Calculated properties

1. tetragonal Sr₂RuN₂ (I4/mmm, No. 139): r2SCAN maximum phonon frequency ω_max at the Gamma point (no NAC) 844 cm^-1, lowest optic-mode frequency ω_opt,min 105 cm^-1, r.m.s. frequency √⟨ω²⟩ of the vibrational modes 312 cm^-1
2. Hf2ZrC2 (R-3m): r2SCAN maximum phonon frequency ω_max at the Gamma point (no NAC) 576 cm^-1, lowest optic-mode frequency ω_opt,min 85 cm^-1, r.m.s. frequency √⟨ω²⟩ of the vibrational modes 358 cm^-1